1. PbSi3CGe3 (space group Pmm2): MACE-MPA-0 (machine-learned potential) unit-cell volume (Z = 1) 166.4 Å³, volume per atom 20.79 Å³
2. Ba2Au (space group Amm2): PBEsol conventional cell volume 251.2 Å³, number of formula units Z 2
3. Al4PAs3 (space group Amm2): GFN1-xTB (tight binding) unit cell volume 344.6 Å³, number of formula units Z 2, volume per atom 21.54 Å³
4. Y4As2Se3 (space group C2/m): r2SCAN+rVV10 cell volume V 1935 Å³, number of formula units Z 8
5. YSc3InN5 (space group Cmcm): PET-OMat-S (machine-learned potential) conventional cell volume 501.9 Å³, number of formula units Z 4
6. orthorhombic BaTiO3: r2SCAN+D3(BJ)-ATM volume of the conventional unit cell (Z = 2) 128.9 Å³, volume per atom 12.89 Å³
7. KNa2Sn2Br7 (space group Imm2): r2SCAN+rVV10 conventional cell volume (Z = 2) 793.7 Å³
8. YAgZnGa2 (space group I-4m2): r2SCAN cell volume V (10 atoms) 187.7 Å³
9. Pb2SSe (space group R-3m): PET-OMat-S (machine-learned potential) unit-cell volume (hexagonal axes, 12 atoms) 342.2 Å³
10. AgCuSn (space group I4mm): PET-OMat-S (machine-learned potential) cell volume V 109.2 Å³, number of formula units Z 2
11. Al2MoO6 (space group P42/mnm): r2SCAN unit cell volume 172.5 Å³, number of atoms in the cell 18
12. PtNiGe2 (space group Pmc21): r2SCAN conventional cell volume 118.8 Å³, number of formula units Z 2
13. Mg3YLu2Co2Au (space group Amm2): PET-OMat-S (machine-learned potential) volume of the unit cell (18 atoms) 364.3 Å³
14. K4AuCuP2 (space group C2/m): PBEsol unit-cell volume 418.8 Å³, number of atoms in the cell 16
15. Ca2Ir3As (space group R-3m): PBEsol unit cell volume (hexagonal axes, 18 atoms) 312.6 Å³
16. CoMn7B4 (space group Amm2): PBEsol (remark: doubtful) volume of the unit cell 204.5 Å³, number of atoms in the cell 24
17. CrPt2Al4 (space group R-3m): r2SCAN cell volume V (hexagonal axes) 321.5 Å³, number of atoms in the cell 21
18. CsAgTcBr6 (space group P312): r2SCAN+rVV10 unit cell volume 334.2 Å³, number of formula units Z 1
19. Ta4NbMo2 (space group Cmmm): PET-OMat-S (machine-learned potential) volume of the conventional unit cell 252.1 Å³, number of formula units Z 2
20. NaSc(TeO3)2 (space group R3): HSE06+D3 cell volume (hexagonal axes) 458.4 Å³, number of formula units Z 3
21. AgBiO2 (space group P21/m): r2SCAN+rVV10 cell volume 139.0 Å³, number of formula units Z 2, volume per atom 17.37 Å³
22. ordered ScAl0.25Ga0.75 (space group Cm): PBEsol volume of the conventional unit cell 306.3 Å³, number of atoms in the cell 16
23. PaAu2 (space group P6/mmm): r2SCAN unit cell volume 62.64 Å³, number of atoms in the cell 3, volume per atom 20.88 Å³
24. OsS2 (space group Pnnm): r2SCAN volume of the unit cell 93.24 Å³, number of formula units Z 2